Computed values

We ran AM05 on tetragonal Pb4As (I4/mmm) and found that its volume of the unit cell is 287.2 Å³ and its number of formula units Z is 2. When tetragonal Fe2CoPd (P4/mmm) is calculated with DFT-PBE, the volume of the unit cell is 50.90 Å³ and the number of atoms in the cell is 4. When monoclinic Ga3AlO6 (Cm) is calculated with MACE-MPA-0 (machine-learned potential), the volume of the unit cell is 213.2 Å³, the number of formula units Z is 2 and the volume per atom is 10.66 Å³. We ran r2SCAN+rVV10 on rhombohedral RbZn4As3 (R-3m) and found that its volume of the unit cell (hexagonal axes, Z = 3) is 531.4 Å³.